hybrid DFT (HSE06) run on Ni(O2)2F2 (Pca21), (110) surface, ending in O over O and O, from the bulk band edges finished: surface electron affinity = 5.1 eV
r2SCAN+rVV10 run on Pt2InTe3 (P-3m1, No. 164) finished: unscreened plasma energy of free electrons = 3.04 eV, least unscreened plasma energy over polarisations = 2.49 eV, lowest plasmon = 17.31 eV, plasmonic quality −ε1/ε2 at 633 nm = 0.03, sunlight absorbed by an opaque piece = 42 %, daylight through a 10 nm film = 20 %
DFT (PBEsol) run on NbV3O10 (P1, No. 1) finished: mean distance from Nb to its nearest neighbour = 1.821 Å
PET-OMat-S (machine-learned potential) run on BeZn3STe3 (R3m, No. 160) (remark: without LO-TO splitting) finished: highest zone-center phonon frequency = 428 cm⁻¹
DFT (r2SCAN) run on α-divanadium carbide, absolute temperature 600 K (remark: metallic, and in good metals electrons carry most of the heat; by r2SCAN, their part is 15 W/(m K) at 300 K; the lattice part leaves out scattering by electrons, so may be too high) finished: lattice thermal conductivity = 23 W/(m K), isotopically pure lattice thermal conductivity = 23 W/(m K), lattice thermal conductivity in 100 nm grains = 16 W/(m K), lattice thermal diffusivity = 6.5 mm²/s, isochoric heat capacity = 3.51 MJ/(m³ K), heat capacity weighted anharmonic linewidth percent of frequency = 0.45
hybrid DFT (HSE06) run on α-aluminum oxide, Li_i center finished: transition level below conduction band (+1/0) = 0.05 eV
DFT (r2SCAN) run on CsGaCl3 (P-1, No. 2), (010)-oriented surface, d_slab = 6.6 Å (remark: doubtful: it includes the strain energy of another functional's geometry) finished: surface energy = 0.1 J/m²
HSE06 + SOC run on Zr2TiNi2Pd2As4 (Pm, No. 6) finished: undoped conductivity over relaxation time (third, 300 K) = 9.4 ×10¹⁸ per Ω m s, undoped conductivity over relaxation time (third, 600 K) = 11 ×10¹⁸ per Ω m s, undoped conductivity over relaxation time (third, 900 K) = 13 ×10¹⁸ per Ω m s
r2SCAN with HSE06 band edges run on strontium yttrium oxide (SrY2O4) (Fd-3m, No. 227), O_i center finished: emission width at 300 K (electron capture at charge -1) = 0.78 eV
DFT (r2SCAN) run on PbEuCu2F8 (I422) finished: calculated whole band gap of the insulating spin = 4.47 eV
r2SCAN+U run on NiIr2F9 (P321) finished: net magnetic moment = 0.1 μB per atom
DFT (r2SCAN) run on kieserite (MgSO4·H2O) finished: highest phonon frequency = 3393 cm-1, highest longitudinal phonon frequency at gamma = 3391 cm-1, mean phonon frequency = 775 cm-1, Debye temperature of the mean phonon frequency = 1487 K, widest phonon gap = 1683 cm-1, zero point energy = 144.2 meV/atom
r2SCAN with HSE06 band edges run on ceria (cerium dioxide), F_O center, in the growth limit that most favours this defect (remark: further charges may be stable) finished: formation energy with Fermi level at valence band top (charge +1) = -2.95 eV, formation energy with Fermi level at valence band top (charge 0) = 0.11 eV
DFT (r2SCAN) run on Ba3Pd4In2 (C2/m) finished: unscreened plasma energy of free electrons = 3.23 eV, least unscreened plasma energy over polarisations = 1.98 eV, lowest plasmon = 8.75 eV, plasmonic quality −ε1/ε2 at 633 nm = 0.34, sunlight absorbed by an opaque piece = 43 %, daylight through a 10 nm film = 43 %
r2SCAN+rVV10 run on Ba3Pd2Bi4 (C2/m, No. 12) finished: nearest neighbours (Pd–Bi) = 2.79 Å, nearest neighbours (Ba–Pd) = 3.15 Å, nearest neighbours (Ba–Bi) = 3.57 Å
HISS+SOC run on LiAg3I4 (I-42m) finished: calculated band gap = 3.2 eV
DFT (r2SCAN) run on Cs4NaAu3 (Pmm2, No. 25) finished: field gradient Vzz (Na) = 0.88 ×10²¹ V/m², field gradient's asymmetry (Na) = 0.77, quadrupole coupling size (Na) = 2.21 MHz, highest NQR line (Na) = 1.21 MHz
DFT (r2SCAN) run on Zr2Pt2GaSb (I-42d, No. 122), under 1 GPa finished: calculated smallest direct gap = 1.218 eV
DFT (r2SCAN) run on CaY5Ag6 (Cmmm, No. 65) finished: nearest neighbours (Y–Ag) = 3.09 Å, nearest neighbours (Ca–Ag) = 3.19 Å
DFT (r2SCAN) run on cesium trifluoromethoxide (CsCOF3) (P2_1/c, No. 14) finished: static dielectric constant = 5
r2SCAN+rVV10 run on melt-quenched amorphous SiC6.692 (ρ = 2.571 g/cm³) (remark: a learned potential made the glass; this method failed its lab check; its conductivities tend to be low) finished: Allen-Feldman thermal conductivity (600 K) = 2.10 W/(m K)
hybrid DFT (HSE06) run on TiNbSi4 (C2/m, No. 12), (110)-oriented surface, d_slab = 10.2 Å finished: calculated band gap = 0.0 eV
DFT (r2SCAN) run on LaYPS (R3m, No. 160), (11-20)-oriented surface, d_slab = 6.1 Å finished: calculated band gap = 0.0 eV
DFT (r2SCAN) run on BaSr2In2O6 (I4mm, No. 107) finished: formation energy = -2.4 eV per atom
DFT (r2SCAN) run on Ca3Pt2P4 (C2/m, No. 12) finished: states at the Fermi level per eV per atom of its element (Ca 3d) = 0.23, states at the Fermi level per eV per atom of its element (Pt 5d) = 0.31, states at the Fermi level per eV per atom of its element (P 3p) = 0.35
r2SCAN+rVV10 run on FrAuPo (Pmma, No. 51) finished: electrons per atom (filled shells, Au 5d) = 9.7, band centre from the valence band top (filled shells, Au 5d) = -3.59 eV, electrons per atom (filled shells, Po 6p) = 4.7, band centre from the valence band top (filled shells, Po 6p) = -1.79 eV
DFT (r2SCAN) run on Y2RhSb (P2_1/m, No. 11) finished: states at the Fermi level = 0.20 per eV per atom
r2SCAN with HSE06 band edges run on Cd2ZnO3 (Imm2), F on O's site, site 4d at 0 0.15 0.78, in the growth that favours it most (remark: further charges may be stable; Its formation energy is below zero at every Fermi level, so either the crystal takes up this defect in bulk, or a competing phase that would limit it isn't listed) finished: formation energy with Fermi level in mid gap = -1.08 eV
r2SCAN+rVV10 run on La5YSe6 (C2/m, No. 12) finished: shear modulus = 34.4 GPa, Young's modulus = 89.9 GPa, Poisson ratio = 0.31, density = 6.37 g/cm³, hydrostatic bulk modulus = 77.4 GPa, universal anisotropy index = 4.0
DFT (r2SCAN) run on Ti2WTa2C5 (R-3m, No. 166), Vac_Ta^{0} center, 40-atom cell, μi = μi(pure element) finished: formation energy = 5.0 eV
r2SCAN shifted to the HSE06 gap run on AuScS2 (R3m, No. 160) finished: calculated onset above band gap = 0.91 eV, onset of direct absorption at 10 per μm = 2.47 eV, direct absorption at 589 nm = 0.00 per μm, efficiency of an ideal solar cell 0.5 μm thick by direct absorption = 7.9 %
r2SCAN+rVV10 run on C16H24CaN6O10S4 (P-1, No. 2) finished: hole mass (at 5° from the normal to the bc plane) = 15 m_e